DFT results

elpasolite Cs2KCrF6
functional: r²SCAN+U
remark: the magnetic order is undecided
net magnetic moment: 3.0 μB/formula unit

tetragonal SrPt4B4 (space group No. 87)
functional: r²SCAN
net magnetic moment: 0.00 μB/formula unit